Formula  Space group  Method  Result
HfSeS  P3m1, trigonal  r²SCAN  unit cell volume 75.15 Å³; number of atoms in the cell 3; volume per atom 25.05 Å³
Zr4GaAl3  Pmmm, orthorhombic  GGA-PBE  unit cell volume (8 atoms) 153.7 Å³
Zn5S2Se2Te  R3m, rhombohedral  HSE  unit cell volume (hexagonal axes, 30 atoms) 688.5 Å³
TiTa2SnC4  R3m, rhombohedral  r²SCAN  unit cell volume (hexagonal axes, 24 atoms) 275.6 Å³